DFT results

When hexagonal YNiZn4 [P-6m2] is calculated with r2SCAN meta-GGA, the shear modulus G is 52.7 GPa, the Young's modulus is 135 GPa, the Poisson's ratio (μ) is 0.28, the ρ_calc is 7.19 g/cc, the hydrostatic bulk modulus is 104 GPa and the universal elastic anisotropy index is 0.07.
When I4/mmm Pt2Si(100) on P21/m ZrTe3(001) is calculated with r2SCAN+rVV10, the W_sep is 1.36 J/m2, the shortest film–substrate distance is 2.68 Å and the junction contact potential is 0.450 eV.
We ran r2SCAN+rVV10 on monoclinic ZrTaSnSe6 [Cm] and found that its ρ_calc is 6.377 g/cc, its mean nearest-neighbor separation is 2.631 Å, its lattice parameter along the a axis is 19.81 Å, its lattice parameter b is 3.690 Å, its unit-cell edge length c is 6.159 Å and its conventional unit-cell parameter β is 90.56 degrees.
When conduction-band electrons in tetragonal Sr3BN3 [P4/mmm] is calculated with HSE06 with spin–orbit coupling, the highest power factor normalised by the relaxation time at 300 K is 2.5 ×10¹⁰ W/(m K² s), the highest power factor normalised by the relaxation time at 600 K is 6.9 ×10¹⁰ W/(m K² s) and the highest power factor normalised by the relaxation time at 900 K is 13 ×10¹⁰ W/(m K² s).